Computed values

BiScO2 in R-3m was studied in r2SCAN, where its unit cell volume (hexagonal axes) equals 191.4 Å³ and its number of formula units Z equals 3. Within PBEsol, the Ta-Co compound TaCo3 in R-3m, no. 166 is found to have a cell volume (hexagonal axes) of 414.9 Å³ and a number of atoms in the cell of 36. the Sr-Co-In compound SrCo2In9 in P6/mmm, no. 191 was studied in r2SCAN, where its cell volume V (Z = 1) equals 278.5 Å³ and its volume per atom equals 23.21 Å³. the cesium silver vanadium sulfide Cs2AgVS4 in Fddd, no. 70 was studied in r2SCAN+rVV10, where its conventional cell volume equals 1940 Å³, its number of formula units Z equals 8 and its volume per atom equals 30.31 Å³.